[r2SCAN+rVV10] KBaCrS4 (P21/m): magnetic moment = 1.00 μB per formula unit
[HSE06+D3] As15Te2S16Br15 (P1): total magnetic moment per formula unit = 0.00 μB
[r2SCAN+rVV10] PaTe5 (Cmcm) (remark: the magnetic order is undecided): net magnetic moment = 0.00 μB per formula unit
[MS-B86bl] ZrMnPt2 (Pmmm) (remark: not the ground state): total magnetic moment per formula unit = 0.00 μB
[BLYP] CrIr3 (R-3m) (remark: another spin order may be lower): total magnetic moment = 1.16 μB/formula unit
[r²SCAN] Ca3Zn3Ga2 (Cmcm): total spin moment = 0.00 μB per formula unit
[r²SCAN] MgHg2TeO6 (R-3): net moment = 0.00 μB/formula unit
[r²SCAN] CaB2O2(OH)4 (C2/c): magnetic moment per formula unit = 0.00 μB
[r2SCAN+rVV10] CeIr (Cmcm): net moment = 0.00 μB per formula unit
[r²SCAN] SrSc7Se4S4 (Pmmm): magnetic moment per formula unit = 0.00 μB
[r2SCAN+rVV10] Cs2Zr(BO3)2 (R-3m): net magnetic moment = 0.00 μB/formula unit
[r2SCAN+rVV10] KTh2ONF4 (I-4m2): net moment = 0.00 μB/formula unit
[r²SCAN] Zr2Zn2In (Cmmm): total spin moment = 0.00 μB per formula unit
[r²SCAN] L10 PtZn: net magnetic moment per formula unit = 0.00 μB
[r2SCAN+U] K2FeNp3O12 (P-1): total magnetic moment = 7.00 μB/formula unit
[r²SCAN] CaZn25OS25 (R3): net magnetic moment = 0.00 μB per formula unit
[r2SCAN+rVV10] Hf2ON2 (I-42d): magnetic moment = 0.00 μB per formula unit
[r2SCAN+rVV10] NpTe (Fm-3m): total spin moment per formula unit = 0.00 μB
[r2SCAN+U] CuMg9O10 (C2/m): total magnetic moment per formula unit = 0.00 μB
[LDA] BaCuO2 (Cmcm) (remark: doubtful: the run may have ended in a false, metastable or unconverged electronic or spin state): total spin moment = 0.00 μB/formula unit
[r²SCAN] Ca3NbO5 (P1): magnetic moment = 0.00 μB/formula unit
[PBEsol] Mn3B4 (Immm): magnetic moment per formula unit = 4.5 μB
[PBE] Rb2LuCl5 (C2/m): net moment per formula unit = 0.00 μB
[r2SCAN+U] Cu3MoO6 (Ia-3): net moment = 0.00 μB/formula unit